NbLiS3 (space group P4mm) by r²SCAN+rVV10 => cell volume V (Z = 1) 126.1 Å³, volume per atom 25.22 Å³
TaScS6 (space group Pm) by PET-OMat-S+D3(BJ) (machine-learned potential) => cell volume V (8 atoms) 150.2 Å³
PtAlO4 (space group Cmmm) by r2SCAN => cell volume V 118.8 Å³, number of formula units Z 2, volume per atom 9.901 Å³
Y4Si3 (space group I-43d) by revTPSS => cell volume V (Z = 4) 667.0 Å³
SnSi (space group F-43m) by PBE+D3 => cell volume V 223.8 Å³, number of formula units Z 4
FeRuBi2O6 (space group R3) by PBEsol => cell volume V (hexagonal axes) 363.3 Å³, number of atoms in the cell 30, volume per atom 12.11 Å³
HfCuAl2 (space group C2/m) by PET-MAD-S 1.6 (machine-learned potential) => cell volume V 125.0 Å³, number of formula units Z 2
LaPd4Pt (space group Cmmm) by PET-OMat-S (machine-learned potential) => cell volume V (12 atoms) 225.6 Å³